Simulation summary

| Formula | Space group | Case | Method | Remark | Result |
|---|---|---|---|---|---|
| MgCd2Se2S | Cmc21, orthorhombic | - | r2SCAN+rVV10 and r2SCAN | - | strongest infrared line 278 cm-1; strongest infrared line's intensity 309 km/mol; total infrared intensity 1446 km/mol; highest polar longitudinal frequency 373 cm-1 |
| antiferroelectric PbZrO3 (100)/hexagonal WS2 (0001) interface | - | - | r2SCAN+rVV10 | - | work of separation 0.29 J/m²; shortest distance across 2.87 Å; interface dipole 0.00 eV |
| Li3YAs2 | P-3m1 | on the lattice of Li3AcAs2 | r²SCAN | doubtful | mean distance to the nearest neighbour 2.754 Å |
| Ba4PdAu2 | C2/m, monoclinic | - | r²SCAN | - | shear modulus 8.2 GPa; Young's modulus 21.9 GPa; Poisson ratio 0.33; density 6.09 g/cm³; hydrostatic bulk modulus 21.4 GPa; universal anisotropy index 0.65 |
| Co2Ga2Al | P-3m1, trigonal | - | r²SCAN | - | volume 13 Å³ per atom |
| LaAgAuSn | F-43m | - | r²SCAN | - | electrons per atom (filled shells, Au 5d) 9.6; band centre from the Fermi level (filled shells, Au 5d) -4.76 eV; electrons per atom (filled shells, Sn 5s) 1.5; band centre from the Fermi level (filled shells, Sn 5s) -7.42 eV; electrons per atom (filled shells, Sn 5p) 2.9; band centre from the Fermi level (filled shells, Sn 5p) -2.73 eV |
| Ba2MgPtO6 | Fm-3m | - | r²SCAN | - | mean spins with what they induce (Pt) 1.99 μB |
| SrSi7P10 | P1, triclinic | p-type carriers | r2SCAN + spin-orbit coupling | The undoped crystal's own electrons and holes change the coefficient by 10 μV/K or more up to 10¹⁹ per cm³ at 900 K, and the second set's often at heavier doping and lower temperature too. Those values hang on the gap, and on giving electrons and holes the same relaxation time. r2SCAN usually makes a gap too narrow. HSE06 gives these bands a gap of 1.36 eV | Seebeck coefficient at 600 K (doping 1e+18 per cm³) 668 μV/K; Seebeck coefficient at 600 K (doping 1e+19 per cm³) 470 μV/K; Seebeck coefficient at 600 K (doping 1e+20 per cm³) 273 μV/K; Seebeck coefficient at 600 K (doping 1e+21 per cm³) 85 μV/K |
| Li2SrMnCl8 | P-1 | - | r2SCAN+U+rVV10 | Some of its fitted couplings may be false, so none of these values can be relied on | mean spins with what they induce (Mn) 3 μB |
| Pb2SbI | R-3m, rhombohedral | - | r2SCAN+rVV10 shifted to the HSE06 gap | - | calculated onset above band gap 0.47 eV; onset of direct absorption at 10 per μm 1.30 eV; direct absorption at 589 nm 69 per μm; efficiency of an ideal solar cell 0.5 μm thick by direct absorption 0.6 % |
| FeGaAl | Pmmm | - | r²SCAN | - | colour CIELAB (L*) 74; colour CIELAB (a*) 3; colour CIELAB (b*) 9; colour CIELAB (C*) 9 |
| Na3Gd(BO3)2 | P21/c, monoclinic | - | r²SCAN | - | net magnetic moment 0.6 μB per atom |
| BaLa2O2 | I4/mmm, tetragonal | - | r2SCAN+rVV10 | - | resistivity times mean free path along worst axis 349 ×10⁻¹⁶ Ω m² |
| SrSi6 | Cmcm, orthorhombic | - | r²SCAN | - | rms displacement at 298 K (Sr, a) 0.118 Å; rms displacement at 298 K (Sr, b) 0.093 Å; rms displacement at 298 K (Sr, c) 0.095 Å; rms displacement at 298 K (Si, a) 0.083 Å; rms displacement at 298 K (Si, b) 0.083 Å; rms displacement at 298 K (Si, c) 0.091 Å |
| La2Au2Zn3 | C2/m, monoclinic | - | r²SCAN | - | shear modulus 21.8 GPa; Young's modulus 59.6 GPa; Poisson ratio 0.37; density 9.42 g/cm³; hydrostatic bulk modulus 71.9 GPa; universal anisotropy index 1.8 |
| MoRuCoAl9 | R3 | Fe substituting for Co, 1 in 4 | PBEsol | - | density of states within about 0.4 eV of the Fermi level 0.384 states/eV per atom; spin polarisation near the Fermi level -30.42 %; net spin moment of the cell 5.513 μB; largest spin moment on one atom 1.940 μB |
| K2YPuO6 | Fm-3m, cubic | - | r2SCAN+U | - | energy above hull 0.0 meV/atom; density 5.51 g/cm³ |
| C11H16Cl2CuN4 | P-1 | - | r2SCAN+rVV10 | - | energy above hull 184 meV/atom; cohesive energy 4.53 eV/atom; density 1.77 g/cm³ |
| SrLaGa3O7 | Cmm2, orthorhombic | - | r²SCAN | - | volume 14 Å³ per atom |
| YInMo2O8 | P-3m1, trigonal | - | r2SCAN+U shifted to the HSE06 gap | - | onset of direct absorption at 1 per μm 4.03 eV; calculated onset above band gap 0.02 eV; onset of direct absorption at 10 per μm 4.39 eV; direct absorption at 589 nm 0.00 per μm; efficiency of an ideal solar cell 0.5 μm thick by direct absorption 0.0 % |
| AuCrS4 | P2/m, monoclinic | - | r²SCAN | - | rms displacement along one axis at 298 K (Au) 0.083 Å; rms displacement along one axis at 298 K (Cr) 0.075 Å; rms displacement along one axis at 298 K (S) 0.086 Å |
| KAsF6 (potassium hexafluoroarsenate) | R-3, rhombohedral | - | G0W0 with spin-orbit coupling | - | calculated band gap 11.1 eV |
| In2SnAs | P63/mmc | - | HSE06 | without LO-TO splitting | highest zone-center phonon frequency 140 cm⁻¹ |
| ScPtGa4 | Cmcm, orthorhombic | - | r²SCAN | - | shear modulus 38.6 GPa; Young's modulus 103 GPa; Poisson ratio 0.34; density 8.35 g/cm³; hydrostatic bulk modulus 105 GPa; universal anisotropy index 1.1 |
| AuZnGa4 | P222, orthorhombic | - | r²SCAN | - | states at Fermi level with spin-orbit coupling 0.31 per eV per atom |
| P63/mmc MoS2(0001) on R-3 MgPdF6(01-12) | - | - | r2SCAN+rVV10 with HSE06 band edges | - | valence offset (film less substrate) 3.61 eV; conduction offset (film less substrate) 0.815 eV |
| Na4HF3 | Pm-3m, cubic | - | r²SCAN | - | energy above hull 5 meV/atom; cohesive energy 3.44 eV/atom; density 2.51 g/cm³ |
| Mg4Ag3Ga | P4/mmm, tetragonal | - | PBEsol | doubtful | density of states within about 0.4 eV of the Fermi level 0.280 states/eV per atom |
| ScPtGaGe | C2/m | - | r²SCAN | - | states at the Fermi level 0.40 per eV per atom |
| K3MnO4 | P213 | - | r2SCAN+U | - | magnetisation 0.17 T |
| a-O66.67Ti33.33 | - | Ca-on-Ti substitution, mean over sites | HSE06 | this method missed its lab check; a learned potential made the glass | vertical level above valence band (charge -1 to -2) 2.92 eV; vertical level below conduction band (charge -1 to -2) 1.33 eV |
| Ba3AgGa2 | Cmmm | - | r²SCAN | - | interband ε2 (3 eV) 7.1; interband ε2 (5 eV) 4.0 |